Simulation summary

Crystal & Space group & Method & Mean Be-site bond distance (CN = 4) [Å] \\
\hline
Cd3BeS2Te2 & Pm & HSE06 hybrid DFT & 2.403 \\